First-principles data

compound & symmetry & system & theory & remark & result & experimental value \\
\hline
V$_3$Si$_2$O$_8$ & Pc & - & r2SCAN+U and HSE06 & - & elastic constant C$_{11}$ 344 GPa; elastic constant C$_{12}$ 123 GPa; elastic constant C$_{13}$ 126 GPa; elastic constant C$_{22}$ 341 GPa; elastic constant C$_{23}$ 99.1 GPa; elastic constant C$_{33}$ 303 GPa & - \\
ZrCuIn & Cmcm & - & DFT-r2SCAN & - & occupation n_5p per In atom 2.5; centre of gravity of the occupied In 5p states with respect to the Fermi energy -3.17 eV & - \\
SrTeO$_4$ & Pbcn & - & DFT-r2SCAN & - & mass per unit volume 5.02 g cm⁻³; energy relative to competing phases -112 meV per atom; cohesive energy per atom 4.53 eV atom⁻¹ & - \\
TiTaV2O6 & P1 & - & r2SCAN+U shifted to the HSE06 gap & - & refractive index at 589 nm for light polarized at 55° to a 2.78; principal refractive index at 589 nm (33° from b) 2.96; refractive index at 39° from [001] at a wavelength of 589 nm 2.97 & - \\
GeAs2-type SiP$_2$ & - & mobile electrons & r2SCAN with spin–orbit coupling & - & S (300 K, doping 1e+18 cm⁻³) -533 μV/K; S (300 K, doping 1e+19 cm⁻³) -338 μV/K; S (300 K, doping 1e+20 cm⁻³) -167 μV/K; S (300 K, doping 1e+21 cm⁻³) -58 μV/K & - \\
MgHfIrGa & F$\bar{4}$3m & - & SevenNet-0 (machine-learned potential) & - & min. optical phonon freq. at Γ (imag. as negative) 47.36 1/cm & - \\
LiCaZnF$_6$ & P312 & in the LiSrZnF$_6$ lattice & DFT-HSE06 & doubtful: the run may have ended in a false, metastable or unconverged electronic or spin state & min. optical phonon freq. at Γ (imag. as negative) -366.0 1/cm & - \\
U$_2$Ru$_2$Sn & P4/mbm & - & DFT-r2SCAN & - & volume per atom 20.2 Å³ per atom & - \\
CsBiGeS4 & P21/c & - & DFT-PBEsol & - & E$_{form}$ -0.69 eV atom⁻¹ & - \\
BaLaCuS$_3$ & Pnma & calculated at 300 K & r2SCAN+rVV10 & - & lattice thermal conductivity along the a axis within a single 100 nm grain 1.2 W m⁻¹ K⁻¹; lattice thermal conductivity along the b axis within a single 100 nm grain 2.2 W m⁻¹ K⁻¹; single-grain lattice thermal conductivity κ$_l$ (c axis, 100 nm grain) 1.0 W m⁻¹ K⁻¹ & - \\
CaCu$_3$Mn$_3$RuO$_{12}$ & R$\bar{3}$ & - & r2SCAN+U & - & minimum Mn–O interatomic distance 1.92 Å; minimum Cu–O interatomic distance 1.95 Å; minimum Ru–O interatomic distance 1.95 Å; minimum Ca–O interatomic distance 2.57 Å & - \\
alpha-quartz GeO2 & P3121 & Hf on Ge's site next to P on Ge's site & DFT-r2SCAN & the host may rearrange around Hf_Ge–P_Ge(-1); the host may rearrange around P_Ge(-1) & pairing energy (> 0 is attractive) for $\mathrm{Hf_{Ge}}^{×}$ + $\mathrm{P_{Ge}}$′ → ($\mathrm{Hf_{Ge}}$–$\mathrm{P_{Ge}}$)′ 0.77 eV & - \\
CaAl$_2$SiO$_6$ & C2 & - & DFT-r2SCAN & - & E$_{form}$ -3.29 eV atom⁻¹ & CaAl2SiO6 (Ca-Tschermak clinopyroxene, C2/c): formation enthalpy -3306 kJ/mol (298 K) \\
SrSc$_2$Ga$_4$ & Immm & - & DFT-r2SCAN & - & bare Drude plasma energy 2.98 eV; lowest principal unscreened plasma frequency 2.02 eV; lowest plasmon frequency 13.28 eV; opaque-surface solar absorptance α$_{sol}$ 50 %; daylight transmission at 10 nm thickness 36 %; spectral width of the indefinite-permittivity range 0.00 eV & - \\
LaCuSbO & P4/nmm & - & DFT-r2SCAN & - & V$_{zz}$ at the O nucleus 0.66 ×10²¹ V/m²; asymmetry parameter η of the O EFG tensor 0.00; O NQCC (absolute value) 0.408 MHz; highest ν$_{NQR}$(O) 0.122 MHz & - \\
RuO2 & P42/mnm & - & OFR2 & - & DOS within ~0.2 eV of E$_F$ 0.553 states/eV per atom & - \\